Computed values

C19H14O3 [P-1] by r2SCAN+rVV10 → electrons per atom (filled shells, C 2p) 2.8, band centre from the valence band top (filled shells, C 2p) -4.84 eV, electrons per atom (filled shells, H 1s) 0.7, band centre from the valence band top (filled shells, H 1s) -5.62 eV, electrons per atom (filled shells, O 2p) 4.4, band centre from the valence band top (filled shells, O 2p) -3.78 eV
tetragonal SrY2InO [P4/mmm] by r2SCAN meta-GGA → resistivity times mean free path along worst axis 36.8 ×10⁻¹⁶ Ω m²
hexagonal Mn2Mo3O8 [P63mc] by r2SCAN meta-GGA (remark: without scattering by spins) → lattice thermal conductivity along a at 300 K by the Boltzmann equation in r2SCAN 12.32 W/(m K), lattice thermal conductivity along b at 300 K by the Boltzmann equation in r2SCAN 12.32 W/(m K), lattice thermal conductivity along c at 300 K by the Boltzmann equation in r2SCAN 6.35 W/(m K), mean lattice thermal conductivity with one isotope of each element at 300 K by the Boltzmann equation in r2SCAN 10.51 W/(m K), lattice thermal conductivity in its best direction at 300 K by the Boltzmann equation in r2SCAN 12.32 W/(m K)
PtAg3 [Pm-3m] by PBEsol+SOC → resistivity rise at 300 K 0.35 % per K, resistivity at 77 K 0.61 μΩ cm, resistivity of 8nm wire along best of three axes at 300 K 15 μΩ cm, current weighted mean free path at 300 K 35 nm, Drude lifetime at 300 K 34 fs, electronic thermal conductivity by Wiedemann Franz at 300 K 230 W/(m K)